low-temperature Li3AsO4 by r2SCANh → calculated bandgap energy 6.29 eV
IrNiCu [I4mm] by HISS → density of states N(E) averaged over approximately EF ± 0.2 eV 0.631 states/eV per atom, average band velocity magnitude at EF 4.226 10⁵ m/s
cubic antiperovskite Sr3AsN, (110) slab by r2SCAN → valence band maximum below the vacuum level 1.73 eV
ZnV2S4 [Ima2] by r2SCAN shifted to the HSE06 gap → calculated offset of the absorption onset above the band gap 0.19 eV, direct absorption edge (α = 10 μm⁻¹) 1.61 eV, direct-transition absorption coefficient α(589 nm) 38 per μm, maximum theoretical PV efficiency for a 0.5-micrometer-thick absorber (direct absorption only) 26.1 %
half-Heusler ScNiSb, substitutional Se impurity at the Sb site (SeSb) by r2SCAN with HSE06 band edges → donor level (+1/0) above Ev 0.37 eV, donor level (+1/0) below Ec 0.03 eV
W2Mo [C2/m] by r2SCAN → plasma energy 7.16 eV, vF,rms 8.45 ×10⁵ m/s, electrical resistivity times electron MFP 8.60 ×10⁻¹⁶ Ω m², min. plasma freq. 7.00 eV, Drude plasma energy (maximum over directions) 7.31 eV, electrical resistivity times electron mean free path (ρ·λ) for transport along the best axis 8.15 ×10⁻¹⁶ Ω m²
Tl2(SH)Cl [P21/m] by r2SCAN+rVV10 shifted to the HSE06 gap → calculated offset of the absorption onset above the band gap 0.04 eV, direct absorption edge (α = 10 μm⁻¹) 3.13 eV, direct-transition absorption coefficient α(589 nm) 0.00 per μm, maximum theoretical PV efficiency for a 0.5-micrometer-thick absorber (direct absorption only) 12.7 %
Ca2OsBiO6 [R-3], -1% equibiaxial strain in (0001) by HSE06 → strong optical absorption onset E_onset at 10 μm⁻¹ 2.607 eV, 589 nm reflectivity 20.46 %, 589 nm refractive index 2.651, 589 nm extinction coefficient 0.057, 193 nm refractive index 2.271, 193 nm extinction coefficient 0.981
PbSn5S6 [C2/m] by PBEsol → volume 23.9 Å³ per atom
NdYBr5 [P21/m] by r2SCAN+rVV10 (remark: 4f levels left out) → hull distance 0.0 meV per atom, volumetric mass density 5.07 g/cc, net non-4f magnetic moment 0.00 μB per formula unit
BaSrAu2In2 [P-3m1] by r2SCAN → shear modulus 12.9 GPa, E 35.1 GPa, Poisson ratio (ν) 0.36, volumetric mass density 8.04 g/cc, bulk modulus 34.0 GPa, universal anisotropic index 1.1
Nb2ZnC [P63/mmc] by r2SCAN → g(EF) 0.30 per eV per atom
Co(H3PO4)2(H2PO4)2 [P-1] by r2SCAN+U+rVV10 shifted to the HSE06 gap → static refractive index n(0) 1.57, optical dielectric constant 2.47, 589 nm refractive index 1.58, static electronic birefringence 0.058, Δn at 589 nm 0.059, Abbe coefficient 83
Sc2TiSe4 [C2/m] by r2SCAN → mean Bader atomic volume of scandium 10.8 Å3, mean Bader atomic volume of titanium 11.8 Å3, mean Bader atomic volume of selenium 31.3 Å3
huanzalaite (MgWO4) by r2SCAN → low-frequency dielectric constant 13.1; vs lab value: static permittivity 18 (298 K, component eps11, 5-500 kHz)
TiMo2NbC2 [Pm] by HISS → density of states N(E) averaged over approximately EF ± 0.2 eV 0.304 states/eV per atom